PBE0 gives monoclinic RbHSe (P21/m, No. 11) a lowest optical-branch frequency at the BZ center (negative for an imaginary mode) of 30.36 cm^-1.